Crystal & Symmetry & Theory & Density of states within about 0.2 eV of the Fermi level [states/eV per atom] & Spin polarisation near the Fermi level [%] & Shear modulus (Hill average) [GPa] & Young's modulus (Hill average) [GPa] & Elastic constant C11 [GPa] & Elastic constant C12 [GPa] \\
\hline
Mn$_{6}$ZnGe & P$\bar{6}$m2, hexagonal & DFT (r2SCAN) & 0.880 & -57.65 & 54.11 & 127.8 & 128.2 & 32.37 \\